karrooite (magnesium dititanate) by SevenNet-l3i5 (machine-learned potential) → lowest ω_opt(Γ) (< 0 if imaginary) 110.3 1/cm
V2Sn [I4/mmm], at 3 GPa by MACE-MPA-0 (machine-learned potential) → lowest ω_opt(Γ) (< 0 if imaginary) 164.0 1/cm
tetragonal Co4Rh [I4/m, No. 87], biaxial ε_∥ = +1%, (001) plane by r2SCAN meta-GGA → lowest ω_opt(Γ) (< 0 if imaginary) 173.1 1/cm
rhombohedral La2CoSi [R3m, No. 160] by r2SCAN meta-GGA → lowest ω_opt(Γ) (< 0 if imaginary) 67.11 1/cm
hexagonal CsBC [P-6m2, No. 187] by PET-OMat-S (machine-learned potential) → lowest ω_opt(Γ) (< 0 if imaginary) -45.56 1/cm
tetragonal RuPt2AgAl2 [P-4m2, No. 115] by GGA-PBEsol → lowest ω_opt(Γ) (< 0 if imaginary) 84.41 1/cm, ρ_ab (phonon-limited, 300 K) 23.45 micro-ohm cm, phonon resistivity ρ_ph parallel to c at T = 300 K 73.62 micro-ohm cm, λ 0.255, electron mean free path at 300 K 6.739 nm
tetragonal Ta3S2 [I4/mmm, No. 139] by vdW-DF-cx → lowest ω_opt(Γ) (< 0 if imaginary) 68.69 1/cm
monoclinic silver tantalate [C2/m, No. 12], biaxial ε_∥ = +0.8%, (010) plane by r2SCAN meta-GGA → lowest ω_opt(Γ) (< 0 if imaginary) 35.42 1/cm, average ε_∞ 4.678, n_avg (long-wavelength limit, mean over directions) 2.163
BaPtInSn2 [Imm2], +1.6% biaxial strain in the (001) plane by r2SCAN meta-GGA → lowest ω_opt(Γ) (< 0 if imaginary) 47.35 1/cm
CoAg3C6N6 [P-31m] by r2SCAN meta-GGA → lowest ω_opt(Γ) (< 0 if imaginary) 41.21 1/cm, average ε_∞ 3.252, n_avg (long-wavelength limit, mean over directions) 1.803, refractive index difference n_e − n_o 0.138
CsKBi3 [Fmmm] by GGA-PBEsol → lowest ω_opt(Γ) (< 0 if imaginary) 11.81 1/cm
Al4PAsSb2 [P-4m2] by DFT-LDA → lowest ω_opt(Γ) (< 0 if imaginary) 61.87 1/cm